## tetragonal Ba(O₂)₅ in P4/mmm
r2SCAN+rVV10 results
energy above hull (E_hull): 189 meV atom⁻¹
cohesive energy per atom: 3.24 eV/atom
crystallographic density D_x: 2.55 g/cm^3

## LuZrF7 in P21
DFT (r2SCAN) results
electron DOS effective mass: 5.3 m_e
conduction band effective density of states N_c at 300 K: 3e+20 cm^-3
spacing of the two lowest CBs: 0.00 eV
hole effective mass: 34 m_e
density of states effective mass of holes: 28 m_e
effective valence band density of states (300 K): 3.7e+21 cm^-3